Simulation summary

Formula & Space group & System & Functional & Remark & Result \\
\hline
ScIr$_{3}$Si$_{7}$ & R$\bar{3}$c & conduction-band electrons & HSE06 + SOC & - & Seebeck coefficient at 900 K (doping 1e+18 per cm³) -20 μV/K; Seebeck coefficient at 900 K (doping 1e+19 per cm³) -29 μV/K; Seebeck coefficient at 900 K (doping 1e+20 per cm³) -94 μV/K; Seebeck coefficient at 900 K (doping 1e+21 per cm³) -104 μV/K \\
Ag$_{2}$AlF$_{5}$ & Immm & holes & r2SCAN + SOC & The holes are so heavy that they may hop rather than move in bands, which the calculation assumes & Seebeck coefficient at 900 K (doping 1e+18 per cm³) 882 μV/K; Seebeck coefficient at 900 K (doping 1e+19 per cm³) 684 μV/K; Seebeck coefficient at 900 K (doping 1e+20 per cm³) 486 μV/K; Seebeck coefficient at 900 K (doping 1e+21 per cm³) 289 μV/K \\
InS & P$\bar{6}$m2 & holes & r2SCAN + SOC & - & Seebeck coefficient at 900 K (doping 1e+18 per cm³) 603 μV/K; Seebeck coefficient at 900 K (doping 1e+19 per cm³) 406 μV/K; Seebeck coefficient at 900 K (doping 1e+20 per cm³) 214 μV/K \\
BiGeF$_{5}$ & P1 & holes & HSE06 + SOC & - & Seebeck coefficient at 900 K (doping 1e+18 per cm³) 798 μV/K; Seebeck coefficient at 900 K (doping 1e+19 per cm³) 600 μV/K; Seebeck coefficient at 900 K (doping 1e+20 per cm³) 401 μV/K; Seebeck coefficient at 900 K (doping 1e+21 per cm³) 204 μV/K \\
C$_{6}$H$_{5}$O$_{3}$PSn & Cc & holes & r2SCAN + SOC & The holes are so heavy that they may hop rather than move in bands, which the calculation assumes & Seebeck coefficient at 900 K (doping 1e+18 per cm³) 801 μV/K; Seebeck coefficient at 900 K (doping 1e+19 per cm³) 603 μV/K; Seebeck coefficient at 900 K (doping 1e+20 per cm³) 404 μV/K; Seebeck coefficient at 900 K (doping 1e+21 per cm³) 203 μV/K \\
tetragonal TlS & I4/mcm & conduction-band electrons & r2SCAN + SOC & The undoped crystal's own electrons and holes change the coefficient by 10 μV/K or more up to 10¹⁸ per cm³ at 600 K and up to 10¹⁹ at 900 K, and the second set's often at heavier doping and lower temperature too. Those values hang on the gap, and on giving electrons and holes the same relaxation time. r2SCAN usually makes a gap too narrow. HSE06 gives these bands a gap of 1.04 eV & Seebeck coefficient at 900 K (doping 1e+18 per cm³) -246 μV/K; Seebeck coefficient at 900 K (doping 1e+19 per cm³) -414 μV/K; Seebeck coefficient at 900 K (doping 1e+20 per cm³) -251 μV/K; Seebeck coefficient at 900 K (doping 1e+21 per cm³) -103 μV/K \\
Pd$_{3}$PtS$_{4}$ & P4$_{2}$/m & holes & HSE06 + SOC & - & Seebeck coefficient at 900 K (doping 1e+18 per cm³) 57 μV/K; Seebeck coefficient at 900 K (doping 1e+19 per cm³) 477 μV/K; Seebeck coefficient at 900 K (doping 1e+20 per cm³) 324 μV/K; Seebeck coefficient at 900 K (doping 1e+21 per cm³) 127 μV/K \\
ZnIn2Se3S & P1 & electrons & r2SCAN + SOC & - & Seebeck coefficient at 900 K (doping 1e+18 per cm³) -414 μV/K; Seebeck coefficient at 900 K (doping 1e+19 per cm³) -225 μV/K; Seebeck coefficient at 900 K (doping 1e+20 per cm³) -84 μV/K \\
CdGeN$_{2}$ & Pna2$_{1}$ & holes & r2SCAN + SOC & - & Seebeck coefficient at 900 K (doping 1e+18 per cm³) 836 μV/K; Seebeck coefficient at 900 K (doping 1e+19 per cm³) 643 μV/K; Seebeck coefficient at 900 K (doping 1e+20 per cm³) 445 μV/K; Seebeck coefficient at 900 K (doping 1e+21 per cm³) 248 μV/K \\
Bi2WO4(TeO3)2 & C2/c & holes & r2SCAN + SOC & - & Seebeck coefficient at 900 K (doping 1e+18 per cm³) 746 μV/K; Seebeck coefficient at 900 K (doping 1e+19 per cm³) 548 μV/K; Seebeck coefficient at 900 K (doping 1e+20 per cm³) 351 μV/K; Seebeck coefficient at 900 K (doping 1e+21 per cm³) 163 μV/K \\
K$_{2}$Pt & Fm$\bar{3}$m & conduction-band electrons & r2SCAN + SOC & The undoped crystal's own electrons and holes change the coefficient by 10 μV/K or more up to 10¹⁸ per cm³ at 900 K, and the second set's often at heavier doping and lower temperature too. Those values hang on the gap, and on giving electrons and holes the same relaxation time. HSE06 gives these bands a gap of 1.79 eV & Seebeck coefficient at 900 K (doping 1e+18 per cm³) -621 μV/K; Seebeck coefficient at 900 K (doping 1e+19 per cm³) -479 μV/K; Seebeck coefficient at 900 K (doping 1e+20 per cm³) -287 μV/K; Seebeck coefficient at 900 K (doping 1e+21 per cm³) -125 μV/K \\
pyrochlore In$_{2}$Ge$_{2}$O$_{7}$ & - & conduction-band electrons & r2SCAN + SOC & - & Seebeck coefficient at 900 K (doping 1e+18 per cm³) -447 μV/K; Seebeck coefficient at 900 K (doping 1e+19 per cm³) -254 μV/K; Seebeck coefficient at 900 K (doping 1e+20 per cm³) -96 μV/K \\
Gd2S3-type Y$_{2}$O$_{3}$ & - & conduction-band electrons & r2SCAN + SOC & - & Seebeck coefficient at 900 K (doping 1e+18 per cm³) -588 μV/K; Seebeck coefficient at 900 K (doping 1e+19 per cm³) -391 μV/K; Seebeck coefficient at 900 K (doping 1e+20 per cm³) -201 μV/K; Seebeck coefficient at 900 K (doping 1e+21 per cm³) -60 μV/K \\
CaIn$_{2}$P$_{2}$ & P6$_{3}$/mmc & conduction-band electrons & r2SCAN + SOC & The undoped crystal's own electrons and holes change the coefficient by 10 μV/K or more up to 10¹⁸ per cm³ at 900 K, and the second set's often at heavier doping and lower temperature too. Those values hang on the gap, and on giving electrons and holes the same relaxation time. r2SCAN usually makes a gap too narrow & Seebeck coefficient at 900 K (doping 1e+18 per cm³) -528 μV/K; Seebeck coefficient at 900 K (doping 1e+19 per cm³) -435 μV/K; Seebeck coefficient at 900 K (doping 1e+20 per cm³) -256 μV/K; Seebeck coefficient at 900 K (doping 1e+21 per cm³) -127 μV/K \\
Ba$_{2}$ZnBi$_{2}$ & Ibam & holes & HSE06 + SOC & - & Seebeck coefficient at 900 K (doping 1e+18 per cm³) 27 μV/K; Seebeck coefficient at 900 K (doping 1e+19 per cm³) 32 μV/K; Seebeck coefficient at 900 K (doping 1e+20 per cm³) 73 μV/K; Seebeck coefficient at 900 K (doping 1e+21 per cm³) 52 μV/K \\
Ta2Mo2O11 & R-3m & electrons & r2SCAN + SOC & - & Seebeck coefficient at 900 K (doping 1e+18 per cm³) -641 μV/K; Seebeck coefficient at 900 K (doping 1e+19 per cm³) -444 μV/K; Seebeck coefficient at 900 K (doping 1e+20 per cm³) -255 μV/K; Seebeck coefficient at 900 K (doping 1e+21 per cm³) -119 μV/K \\